crystal; space group; theory; bulk modulus B [GPa]; experimental value
Pd3B; Pnma, no. 62; r2SCAN; 191; -
CaVP2O7; P-1; r²SCAN+U; 80; -
NbTiCu6Se8; P-42m, no. 111; r2SCAN; 34; -
AlYSiTe; P-3m1, no. 164; r²SCAN+rVV10; 39; -
Zr3MgN4; I4/mmm, no. 139; r2SCAN; 240; -
Ba3Ti2Te6; I4/mmm; MACE-MPA-0 (machine-learned potential); 32; -
Ba3Bi2O6; I4/mmm; r2SCAN; 78; -
In4SrBa3; P4/mmm, no. 123; r2SCAN; 24; -
LaCaI5; Cmcm, no. 63; r²SCAN+rVV10; 16; -
Ni2Y2Si; Immm, no. 71; r2SCAN; 105; -
Al5NP4; Imm2, no. 44; PET-MAD-S 1.6 (machine-learned potential); 95; -
Cr11VTa4Ti2; P3m1, no. 156; r2SCAN; 240; -
Au3K2RbSb2; R-3m, no. 166; r²SCAN+rVV10; 25; -
Ta4CrSe4; Pbam, no. 55; r²SCAN+rVV10; 37; -
Zr2TiTe6; C2/m; r²SCAN+rVV10; 28; -
Ir2NiHf; P4/mmm, no. 123; r2SCAN; 262; -
Ag; Fm-3m; BLYP; 69; bulk modulus = 104 GPa (300 K)
Zn2HgO3; Fdd2, no. 43; r2SCAN; 127; -
Y2CaO4; Fd-3m, no. 227; PBEsol; 120; -
InRhSc2; Fm-3m, no. 225; r2SCAN; 107; -
TiMn4Ga; C2/m; r2SCAN; 87; -
NiTa3; P4/mmm, no. 123; PET-OMat-S (machine-learned potential); 193; -
ZnGePAs; R3m, no. 160; HSE06; 68; -
KTlGeSe3; C2/m; r²SCAN+rVV10; 20; -
Al3InZn4La2; P-4m2, no. 115; r2SCAN; 75; -
Zn2Ca4N; I4_1/amd, no. 141; r2SCAN; 43; -
PbPd6La; P4/mmm, no. 123; PBEsol; 143; -
Co2Tb4C3; P2/m, no. 10; r2SCAN; 96; -
Mg6LaSr5; Immm, no. 71; r2SCAN; 22; -
MgAgF6; P-31c, no. 163; r2SCAN; 45; -
Pt2P; Cmc21; r2SCAN; 172; -
CaBiMgO6As; Pnma, no. 62; r2SCAN; 81; -